- BiVO(PO4) (P-1): r²SCAN+U maximum local spin magnetic moment μ_spin within a sphere 2.25 Bohr magnetons
- P3121 BeF2(10-11) on C2/m ZnV2O6(10-1): r²SCAN+rVV10 work of separation per unit area 0.650 J m-2, shortest nearest-neighbour distance across the interface 1.59 Å, potential step due to the interface dipole -0.389 eV
- AuInAs2 (P2/m): r2SCAN meta-GGA real dielectric function ε_1(633 nm) -7.4, imaginary part of the dielectric function at 633 nm 25
- α-MgSO4: r2SCAN meta-GGA mean Bader effective charge Q_B of Mg 1.79 e, mean Bader effective charge Q_B of S 4.13 e, mean Bader effective charge Q_B of O -1.48 e
- zirconium manganese copper silicide (ZrMnCuSi2) (I-4m2): r2SCAN meta-GGA Bader volume averaged over Zr sites 14.4 Å3, Bader volume averaged over Mn sites 12.2 Å3, Bader volume averaged over Cu sites 12.9 Å3, Bader volume averaged over Si sites 16.8 Å3
- CdZn3Si2O8 (R-3m): GGA-PBEsol (remark: without LO-TO splitting) highest optical phonon frequency at Γ 807 cm-1
- Na2(SH)I (P21/m): r2SCAN meta-GGA shear modulus G 10.1 GPa, Young's modulus 26.0 GPa, Poisson's ratio (μ) 0.28, ρ 2.91 g/cc, bulk modulus 20.0 GPa, universal anisotropy index (5G_V/G_R + K_V/K_R − 6) 0.32
- VNi2Pd6 intermetallic (C2/m): r2SCAN meta-GGA stiffness coefficient c44 93.0 GPa, stiffness coefficient c55 62.1 GPa, stiffness coefficient c66 98.4 GPa, stiffness coefficient c15 30.4 GPa, stiffness coefficient c25 -4.3 GPa, stiffness coefficient c35 -33.2 GPa
- yttrium gold telluride (Y4AuTe) (Pnma): r2SCAN meta-GGA electronic density of states at the Fermi level N(E_F) 0.68 per eV per atom
- Ba3Zn2Ga9 intermetallic (Immm): r2SCAN meta-GGA plasma energy ħω_p 3.75 eV, rms band velocity at the Fermi level 5.88 ×10⁵ m/s, interconnect figure of merit ρλ 22.2 ×10⁻¹⁶ Ω m², lowest Drude plasma frequency 3.08 eV, ω_p,max 4.43 eV, resistivity scaling figure of merit ρλ for the best axis 17.7 ×10⁻¹⁶ Ω m²
- LaV2O6(IO3) (Pbcm), F_O, 4d site at (0.48, 1.0, 0.25): HSE06 hybrid DFT (+/0) CTL above the VBM 3.03 eV, (+/0) CTL below the CBM 0.93 eV, (0/-) CTL above the VBM 3.03 eV, (0/-) CTL below the CBM 0.92 eV
- neodymium nickel oxide (Nd2NiO4) (Cmce): r²SCAN+U hole eff. mass (a direction) 0.58 m_0, m_h* (∥ c) 0.92 m_0
- harmunite (CaFe2O4): r²SCAN+U shifted to the HSE06 gap direct absorption edge (α = 1 μm⁻¹) 3.10 eV, theoretical offset of the absorption onset above the band gap 0.32 eV, direct absorption edge (α = 10 μm⁻¹) 3.48 eV, direct optical absorption coefficient α at λ = 589 nm 0.00 per μm, photovoltaic efficiency limit of a 0.5 μm film from direct optical transitions 3.9 %
- IrNiAg3Ru2 intermetallic (Cm): r2SCAN meta-GGA theoretical energy band gap 0.00 eV
- vanadium contact on InAlAs2(110): r2SCAN meta-GGA interface energy 0.46 J m-2
- BiSb3Te6 (R-3m): r²SCAN+rVV10 with HSE06 band edges p-type pinning level above the valence band edge -0.46 eV, n-type doping limit below the CBM 0.12 eV
- yavapaiite-type BaSn(PO4)2, K_Ba: DD-RSH-CAM (remark: further charges may be stable) (0/-) CTL above the VBM 2.45 eV, (0/-) CTL below the CBM 6.06 eV
- manganese palladium boride (Mn2Pd6B) (Fm-3m): r2SCAN meta-GGA intensity reflection coefficient at 450 nm 59 %, intensity reflection coefficient at 550 nm 63 %, intensity reflection coefficient at 633 nm 64 %, intensity reflection coefficient at 650 nm 64 %
- C11H14N4O7 (P-1): r²SCAN+rVV10 electron effective mass at 9° from the a axis 7.2 m_0, m_e* at 19° from the (010) plane normal 26 m_0
- Ga7As6Sb (Cm), neutral V_As (site 6 of 6), 42-atom host supercell, chemical potentials taken from the elemental phases: AM05 (remark: doubtful: it includes the strain energy of another functional's geometry) formation energy 3.14 eV
- thallium cadmium lead sulfide (Tl2CdPbS4) (P42/mcm): SevenNet-0 (machine-learned potential) maximum zone-centre phonon frequency ω_max of the modelled cell 282.8 cm-1, energy relative to the I-42m ordering 28.38 meV/atom
- TaW intermetallic (Imma): PBEsol+SOC maximum phonon energy 25 meV
- SrSe3 (P4/n): r²SCAN+rVV10 ρ 5.24 g/cc, formation energy with respect to competing phases 50 meV/atom, atomization energy per atom 3.66 eV per atom
- zirconium niobium nickel germanide (ZrNbNi2Ge4) (P4mm): r2SCAN meta-GGA E_f -0.48 eV per atom
- MgFePt2 intermetallic (Pmmm): PET-OMat-S (machine-learned potential) Voigt–Reuss–Hill shear modulus 70.16 GPa, VRH Young's modulus 184.1 GPa, Voigt-Reuss-Hill Poisson ratio ν_VRH 0.312, longitudinal sound velocity v_l (polycrystalline) 4.436 km s⁻¹, polycrystalline transverse sound velocity 2.320 km s⁻¹, Θ_D (elastic) 313.5 K
- AcPuPO2 (Cmcm): r²SCAN shifted to the HSE06 gap theoretical offset of the absorption onset above the band gap 0.00 eV, direct optical absorption coefficient α at λ = 589 nm 13 per μm, photovoltaic efficiency limit of a 0.5 μm film from direct optical transitions 27.2 %
- RbSbS2 (P-1), interstitial H: r²SCAN+rVV10 with HSE06 band edges (+/-) CTL above the VBM 1.60 eV, (+/-) CTL below the CBM 1.09 eV
- 1L-platinum diselenide/1L-molybdenum ditelluride: HSE06 with r²SCAN's spin-orbit shift theoretical bandgap of MoTe2 1.367 eV, theoretical bandgap of PtSe2 1.741 eV
- BiMnFeCmO6 (P21): r²SCAN+U EFG tensor eigenvalue V_zz for Bi -13.7 ×10²¹ V/m², Bi quadrupolar asymmetry parameter η_Q 0.72, absolute value of the nuclear quadrupole coupling constant of bismuth 140 MHz, highest NQR transition frequency for Bi 22.3 MHz, EFG tensor eigenvalue V_zz for Mn 0.81 ×10²¹ V/m², Mn quadrupolar asymmetry parameter η_Q 0.48
- Ba4N2FBr (R-3m), P_N, 1 in every 8 substituted: HSE06 hybrid DFT theoretical largest eigenvalue gap in the neighborhood of the Fermi level 1.847 eV, theoretical E_gap (HOMO-LUMO) 1.847 eV
- Nb4Mo3Pt intermetallic (Pmmm), biaxial ε_∥ = +3%, (001) plane: GGA-PBEsol lowest zone-center optical phonon frequency (negative if imaginary) 76.66 cm-1
- molybdenum silicide (Mo2Si) (P-62m): TPSS mean density of states in a window of roughly ±0.2 eV centred on E_F 0.607 states/eV per atom